Simulation summary

When Ru2RhAl4 (space group R-3m) is calculated with vdW-DF3-opt1, the unit-cell volume (hexagonal axes) is 310.4 Å³ and the number of formula units Z is 3.
We ran B3PW91 on SrSiN2 (space group I-42d) and found that its unit cell volume is 210.9 Å³, its number of atoms in the cell is 16 and its volume per atom is 13.18 Å³.
We ran PBE+D3 on BiSbSeTe₂ (space group Cm) and found that its unit-cell volume (Z = 4) is 646.9 Å³.
When Ba₄Cl₂Ge₃S₉ (space group P6₃) is calculated with PBEsol, the unit cell volume is 984.6 Å³ and the number of atoms in the cell is 36.
When Ir₃TaY₂ (space group P6₃/mmc) is calculated with r2SCAN, the unit-cell volume is 224.6 Å³ and the number of atoms in the cell is 12.
We ran PBEsol on CdSb (space group Pbca) and found that its volume of the conventional unit cell is 454.2 Å³ and its number of formula units Z is 8.
We ran PET-OMat-S (machine-learned potential) on B20 MnSi (space group P2₁3) and found that its cell volume V (8 atoms) is 92.44 Å³.
We ran HSE06 on Cr2TeO6 (space group P42/mnm) and found that its volume of the unit cell is 185.9 Å³ and its number of atoms in the cell is 18.
When Al4N3As (space group Cm) is calculated with PET-OMat-S (machine-learned potential), the unit cell volume is 212.4 Å³ and the number of atoms in the cell is 16.
When CNbZr (space group R3m) is calculated with PBE, the unit cell volume (hexagonal axes) is 139.9 Å³ and the number of atoms in the cell is 9.
When Pt₅Sc₄Y (space group P4/mmm) is calculated with PBEsol, the unit cell volume (Z = 1) is 179.6 Å³.
We ran r2SCAN on C49 Si₂Ti and found that its volume of the conventional unit cell (Z = 4) is 169.9 Å³.
We ran PBEsol on As₂S₃ (space group R-3c) and found that its conventional cell volume (hexagonal axes, 30 atoms) is 646.9 Å³.
When K4Nb2S11 (space group Pca21) is calculated with SCAN, the cell volume V (68 atoms) is 1771 Å³.
We ran r2SCAN on C₂InNb₄Si (space group P-6m2) and found that its unit cell volume is 119.1 Å³, its number of atoms in the cell is 8 and its volume per atom is 14.89 Å³.
When HfTeH2 (space group R-3m) is calculated with PET-OMAD-S+D3(BJ) (machine-learned potential), the unit cell volume (hexagonal axes) is 314.1 Å³, the number of formula units Z is 6 and the volume per atom is 13.09 Å³.